Simulation summary

InS (C2/m, monoclinic), ultrathin sheet, thickness of 3 layers; PET-OMAD-S+D3(BJ) (machine-learned potential); cleavage energy: 0.95 J/m²
GeAsSe (Amm2, orthorhombic); r2SCAN+rVV10; static dielectric constant: 10.7
rock-salt TiC (Fm-3m); optB88-vdW; formation energy: -0.98 eV per atom; vs lab value: formation enthalpy -184.1 kJ/mol (NaCl type, 298 K)
ZrPtSi (F-43m, cubic); r2SCAN; formation energy: -1.14 eV per atom